With PET-OMat-S (machine-learned potential), we obtain for the Ir-Co-Al compound IrCoAl2 in Fm-3m, no. 225 a volume of the unit cell (16 atoms) of 204.3 Å³.

Calculations on ScGa2AlO6 (scandium gallium aluminum oxide) in Cm, no. 8 with MACE-MPA-0 (machine-learned potential) yield a volume of the unit cell of 222.4 Å³ and a number of formula units Z of 2.

Calculations on Sn2PbSi in R3m with GGA-PBE yield a volume of the unit cell (hexagonal axes, Z = 3) of 411.9 Å³.

Calculations on CdAu2Se4 (cadmium gold selenide) in P-4, no. 81 with r2SCAN+rVV10 yield a volume of the unit cell (7 atoms) of 181.3 Å³ and a volume per atom of 25.90 Å³.